First-principles data

DFT (PBEsol) predicts that KSrSb (P6_3/mmc, hexagonal) (remark: without LO-TO splitting) has an ω_max(Γ) of 146 cm-1. r2SCAN meta-GGA gives Y12Fe3In2 (I4/mmm, tetragonal) a density of electronic states at ε_F of 0.44 per eV per atom. PET-OMAD-S (machine-learned potential) predicts that ordered Si0.25Ge0.75 (I-42d, tetragonal) has a min. optical phonon freq. at Γ (imag. as negative) of 82.39 cm-1. r²SCAN+U shifted to the HSE06 gap gives o-ErMnO3 a n(0) of 2.22, an optical dielectric constant of 4.94, an optical constant n at 589 nm of 2.37, a zero-frequency electronic birefringence Δn(0) of 0.138, a 589 nm birefringence of 0.226 and a direct optical absorption onset E_onset at 1 μm⁻¹ of 2.71 eV. r²SCAN+rVV10 with HSE06 band edges gives TeO2 on HfS3 (remark: this method failed a lab check: barrier for holes) a VBO (bottom layer relative to the top layer) of 0.040 eV. r2SCAN meta-GGA predicts that Sc4Ir2CuZn (R-3m, rhombohedral) has a ρ × λ (worst axis) of 11.0 ×10⁻¹⁶ Ω m². r2SCAN meta-GGA predicts that Mg3Zr3N (Fd-3m) has a magnetic polarization J of 0.090 T and a spin polarization ratio at the Fermi level of -17 %. DD-r²SCANH with spin-orbit coupling gives Mg3ReH7 (P6_3/mmc, hexagonal) a theoretical band gap of 4.3 eV. r2SCAN meta-GGA predicts that HfSi on O-terminated diamond(001) has an interfacial energy per unit area (γ_int) of -3.88 J m⁻². r2SCAN meta-GGA predicts that Pt9AuAl2 (P4/mmm, tetragonal) has an absorptive part of the interband relative permittivity at 3 eV of 12 and an absorptive part of the interband relative permittivity at 5 eV of 5.5. HSE06 hybrid DFT gives CoMnS2 (R3m, rhombohedral) a theoretical band gap of 2.5 eV. r2SCAN meta-GGA predicts that CsTaV2O8 (P21/m) has an E_hull of 5 meV/atom, a cohesive energy per atom of 6.13 eV/atom, a density ρ of 4.39 g/cc and a SOC-corrected formation energy of -2.739 eV/atom. PBEsol+DMFT predicts that Mn3WO6 (R-3, rhombohedral) (-1% uniaxial strain along [11-20]) (remark: not the ground state) has a largest paramagnetic-state d-shell local moment at long times of 4.825 Bohr magnetons and a largest unscreened (instantaneous) d-shell local moment of 4.843 Bohr magnetons. r²SCAN+rVV10 gives Ba8Sb4H2O (I4/mmm, tetragonal) (remark: has imaginary modes) a largest imaginary phonon frequency of -93 cm-1, a high-frequency edge of the phonon DOS of 896 cm-1 and a highest Γ-point LO phonon wavenumber of 896 cm-1. HSE06 hybrid DFT predicts that a missing barium atom (VBa) in ordered Ba1.5Sr1.5SbN (P6_3/mmc, hexagonal) (remark: further charges may be stable) has a (+/2-) level relative to the valence band maximum of 0.37 eV and a (+/2-) level's depth below the conduction band minimum of 0.97 eV. DFT (PBEsol) gives Ba2ScO3F (P4/nmm) (-2.4% uniaxial strain along [001]) a volume per atom of 16 Å3/atom. r²SCAN shifted to the HSE06 gap predicts that FrHg3F7 (C2/m, monoclinic) has a direct optical absorption onset E_onset at 1 μm⁻¹ of 3.47 eV, a theoretical blueshift of the absorption onset from the bandgap of 0.55 eV, a direct optical absorption onset E_onset at 10 μm⁻¹ of 4.80 eV, an α_direct at λ = 589 nm of 0.00 per μm and a η_max of an ideal 0.5 μm thick solar cell (direct transitions only) of 1.8 %. r²SCAN+U predicts that double perovskite Pb2MnWO6 (Pnma, orthorhombic) has a theoretical minimum vertical gap between the valence and conduction bands of 2.36 eV and a theoretical E_gap with SO coupling of 2.22 eV. r2SCAN meta-GGA predicts that MnNi8Zn3N3 (Pmmm, orthorhombic) has a maximum atomic magnetic moment μ_max of 2.92 Bohr magnetons, a magnetic polarization J of 0.00 T, a magnitude of the spin polarization at the Fermi level of 0.00 % and an E(lowest non-FM order) − E(FM) of -44 meV per magnetic atom. HSE12s+SOC gives WPt2Se3Te3 (Cm, monoclinic) (at 4 GPa) a D(E) averaged from about 0.2 eV below to about 0.2 eV above E_F of 0.345 states/eV per atom. r²SCAN+rVV10 gives Sr3CaBr8 (R-3m) an E_hull of 47 meV/atom, a cohesive energy per atom of 4.00 eV/atom and a density ρ of 3.72 g/cc. phonons alone in r²SCAN, at 300 K gives Cu3Ge (P63cm) an electron mean free path λ at 300 K (r2SCAN, with any SOC correction) of 8.2 nm and a resistivity due to electron-phonon scattering at 300 K of 17.37 μΩ·cm. r²SCAN+rVV10 predicts that LuTe3 (Cmcm, orthorhombic) has a shear modulus of 25 GPa and an elastic modulus of 63 GPa. r2SCAN meta-GGA gives FeCo7 (Im-3m, cubic) a magnetic polarization J of 2.15 T and a spin polarization ratio at the Fermi level of -69 %. r²SCAN+rVV10 predicts that CoTe2I (P-1) has a mean Co Bader volume of 12.1 Å³, a mean Te Bader volume of 28.4 Å³ and a mean I Bader volume of 35.8 Å³. r2SCAN meta-GGA predicts that Zn5Al3 (Cmmm) has a reflectivity at 450 nm of 84 %, a reflectivity at 550 nm of 73 %, a reflectivity at 633 nm of 78 % and a reflectivity at 650 nm of 82 %. r2SCAN meta-GGA gives ScAlB3 (Cmcm) a Fermi-level DOS projected onto Sc 3d orbitals (per eV per Sc atom) of 0.54, a Fermi-level DOS projected onto Al 3p orbitals (per eV per Al atom) of 0.076 and a Fermi-level DOS projected onto B 2p orbitals (per eV per B atom) of 0.11. HSE06 hybrid DFT gives FeZr6Cl15 (Im-3m, cubic) a theoretical minimum vertical gap between the valence and conduction bands of 0.85 eV. r2SCAN meta-GGA predicts that hexagonal Pd2Ge has a distance between the nearest palladium and germanium atoms of 2.47 Å. PET-OMat-S (machine-learned potential) gives ZnHg3S4 (P-43m) a mean phonon thermal conductivity κ_ph at a temperature of 300 K of 1.030 W/mK and a directionally averaged lattice thermal conductivity at 300 K without isotope scattering of 1.035 W/mK. r²SCAN+rVV10 gives Au(O2)Cl (C2/c, monoclinic) a conduction-band effective mass normal to the (001) plane of 0.88 m₀, an electron effective mass along b of 3.0 m₀ and an electron effective mass along a of 4.4 m₀. r²SCAN+rVV10 with HSE06 band edges gives bromine incorporated on the iodine sublattice (BrI) in Re6Se7I4 (R3c, rhombohedral) (site 6a at 0 0 0.14, in equilibrium with the phases into which the crystal would decompose) a defect formation energy of the 0 charge state for E_F at the valence band edge of 0.29 eV.